PBEsol run on ordered Ge₀.₅Sn₀.₅PbC in P3m1, No. 156 finished: lowest optical-branch frequency at the BZ center (negative for an imaginary mode) = 30.68 1/cm
SevenNet-0 (machine-learned potential) run on In₃BN₄ in P4̄3m, No. 215 finished: lowest optical-branch frequency at the BZ center (negative for an imaginary mode) = 107.0 1/cm
r2SCAN run on Nb2IrCo3 in R-3m finished: lowest optical-branch frequency at the BZ center (negative for an imaginary mode) = -94.36 1/cm
PET-OMAD-S (machine-learned potential) run on Pt-Zn-Cu compound Pt₂ZnCu₅ in I4/mmm, No. 139 finished: lowest optical-branch frequency at the BZ center (negative for an imaginary mode) = 56.58 1/cm